A15 Mo3Ge by PBEsol with the coupling to phonons → Sommerfeld coefficient γ 6.75 mJ/(mol K²)
orthorhombic B12 Ta5 Tm1 [Pmmm, orthorhombic] by PBEsol with the coupling to phonons → Sommerfeld coefficient γ 17.26 mJ/(mol K²)
monoclinic B5 C5 Na4 [Cm, monoclinic] by PBEsol with the coupling to phonons → Sommerfeld coefficient γ 12.39 mJ/(mol K²)
tetragonal Pd1 Zn1 Zr6 [I4/mmm, tetragonal] by PBEsol with the coupling to phonons → Sommerfeld coefficient γ 16.32 mJ/(mol K²)